First-principles data

CuAu-ordered AlCuSe₂ (space group P4̄m2), negative charge carriers (e⁻); HSE06+SOC; (S²σ/τ)_max at room temperature: 2.6 ×10¹⁰ W/(m K² s); (S²σ/τ)_max at T = 600 K: 11 ×10¹⁰ W/(m K² s); (S²σ/τ)_max at T = 900 K: 29 ×10¹⁰ W/(m K² s)